| formula | symmetry | functional | result |
|---|---|---|---|
| PtCu | Pmmn | r2SCAN | volume of the conventional unit cell 54.35 Å³; number of formula units Z 2 |
| LaIrSiC | P4/nmm | HSE06 | volume of the conventional unit cell (8 atoms) 137.3 Å³ |
| CsCoCl3 | P63/mmc | r2SCAN | volume of the conventional unit cell (10 atoms) 272.1 Å³ |
| Ti2TaNbNi2Al10 | I4/mmm | SevenNet-l3i5 (machine-learned potential) | volume of the conventional unit cell 494.9 Å³; number of atoms in the cell 32; volume per atom 15.47 Å³ |
| LaCuSiTe4 | P4/nbm | r2SCAN+rVV10 | volume of the conventional unit cell (Z = 2) 403.3 Å³ |
| CoAuAg2 | R3m | HSE06 | volume of the conventional unit cell (hexagonal axes, 12 atoms) 199.5 Å³ |
| SrCa(CO3)2 | Pmc21 | r2SCAN+rVV10 | volume of the conventional unit cell 236.8 Å³; number of atoms in the cell 20 |
| AuCd16Ge8Si8P31 | P1 | r2SCANh | volume of the conventional unit cell 1398 Å³; number of formula units Z 1; volume per atom 21.85 Å³ |
| AgCuS | Pnma | PBEsol | volume of the conventional unit cell (Z = 4) 203.9 Å³ |
| WO3 | P21/c | r2SCANh | volume of the conventional unit cell (Z = 4) 211.7 Å³ |
| PdCo2Ta4Se12 | C2/m | rVV10 | volume of the conventional unit cell 836.6 Å³; number of formula units Z 2; volume per atom 22.02 Å³ |
| CaIrSn | P4/nmm | PBEsol | volume of the conventional unit cell (Z = 2) 135.1 Å³ |
| Cs3U2Ge2O11 | P21/c | r2SCAN+U | volume of the conventional unit cell 1384 Å³; number of formula units Z 4 |
| NiAs-type PtSb | P63/mmc | AM05 | volume of the conventional unit cell (4 atoms) 81.85 Å³; volume per atom 20.46 Å³ |
| AcNi2As2 | I4/mmm | r2SCAN | volume of the conventional unit cell 186.9 Å³; number of formula units Z 2 |
| C15 LaRu2 | Fd-3m | r2SCAN+rVV10 | volume of the conventional unit cell (24 atoms) 447.4 Å³ |
| hcp Pb | - | EAM (force field) | volume of the conventional unit cell (2 atoms) 60.86 Å³ |
| CdTe | - | AFQMC | volume of the conventional unit cell (8 atoms) 274.7 Å³ |
| CsAgSnCl6 | P312 | LDA | volume of the conventional unit cell (9 atoms) 284.6 Å³; volume per atom 31.62 Å³ |
| YNi3Ag2 | P6/mmm | PBEsol | volume of the conventional unit cell (Z = 1) 93.03 Å³; volume per atom 15.50 Å³ |
| SrCu2O2 | I41/amd | PBE | volume of the conventional unit cell 303.2 Å³; number of formula units Z 4; volume per atom 15.16 Å³ |
| MoNi5 | Cmmm | EAM (force field) | volume of the conventional unit cell 137.7 Å³; number of atoms in the cell 12; volume per atom 11.47 Å³ |
| BaSrZr2O6 | P4/mmm | r2SCAN | volume of the conventional unit cell 145.9 Å³; number of formula units Z 1 |
| NiIr2Se4 | C2/m | r2SCAN | volume of the conventional unit cell (14 atoms) 255.7 Å³ |